Calculated properties

Compound; Symmetry; Method; Remark; Total magnetic moment [μB/formula unit]
cubic NiReSn; P-43m, cubic; SCAN; another spin order may be lower; 0.50
LaAgAuTl; F-43m; PBE; -; 0.00
tetragonal F8PbSn; I-4m2, tetragonal; r2SCAN+rVV10; -; 0.00
trigonal GeNiO6Te; P-31c, trigonal; r2SCAN+U; -; 0.00
hexagonal As2Mg6Mn; P-62m, hexagonal; TPSS; another spin order may be lower; 3.79
rhombohedral Co2HgRhSc4; R-3m, rhombohedral; r2SCAN; another spin order may be lower; 2.07
FeHfNS2; P3m1; r2SCAN+rVV10; -; 0.00
tetragonal FLiNi6O6; I4/mmm, tetragonal; r2SCAN+U; -; 0.00
tetragonal Pd2Pt9V; P4/mmm, tetragonal; r2SCAN; -; 0.59
cubic LiO4Sc3; Pm-3m, cubic; PBEsol; -; 0.00
olivine-type InLiO4Si; -; HSE06; -; 0.00
orthorhombic BiKO6Ti2; Pmc2_1, orthorhombic; PBEsol; -; 0.00
Sr2AlO3; Immm; r2SCAN; the magnetic order is undecided; 0.89
SrAl13Bi3Sb10Te; P3m1; r2SCANh; -; 0.00
tetragonal Co2FeInN; P4/mmm, tetragonal; OFR2; -; 3.95
orthorhombic CsGaLuO4Rb; Pca2_1, orthorhombic; r2SCANh; -; 0.00